First-principles data

Formula; Symmetry; Method; Result
Fe1 O3 Rb2; C2/m; r2SCAN+U; unit cell volume (24 atoms) 491.5 Å³
Co1 O3 Sr2; Immm; DFT (PBEsol); "conventional cell volume 165.9 Å³; number of formula units Z 2"